DFT results

- Sr4AlTaO8 (Cmmm), at 300 kelvin: DFT-r2SCAN 50% thermal conductivity accumulation frequency 68 cm⁻¹, 90% thermal conductivity accumulation frequency 305 cm⁻¹
- BaEu2PtO5 (P-4b2), at 300 kelvin: DFT-r2SCAN 50% thermal conductivity accumulation frequency 58 cm⁻¹, 90% thermal conductivity accumulation frequency 255 cm⁻¹
- diyttrium carbide electride, at 600 kelvin: r2SCAN+rVV10 50% thermal conductivity accumulation frequency 76 cm⁻¹, 90% thermal conductivity accumulation frequency 147 cm⁻¹
- marcasite-type RuP2 (Pnnm), at 300 K: DFT-r2SCAN 50% thermal conductivity accumulation frequency 120 cm⁻¹, 90% thermal conductivity accumulation frequency 267 cm⁻¹
- Mn2PdO6 (C2/m), at 600 kelvin: r2SCAN+U+rVV10 50% thermal conductivity accumulation frequency 125 cm⁻¹, 90% thermal conductivity accumulation frequency 268 cm⁻¹
- SrFe2O4 (P21/m), at 300 K: r2SCAN+U 50% thermal conductivity accumulation frequency 65 cm⁻¹, 90% thermal conductivity accumulation frequency 203 cm⁻¹
- ZrSeS (P2_1/m), at 600 kelvin: r2SCAN+rVV10 50% thermal conductivity accumulation frequency 43 cm⁻¹, 90% thermal conductivity accumulation frequency 123 cm⁻¹
- RbCuMnTe2 (I-4m2), at 300 kelvin: r2SCAN+rVV10 50% thermal conductivity accumulation frequency 32 cm⁻¹, 90% thermal conductivity accumulation frequency 66 cm⁻¹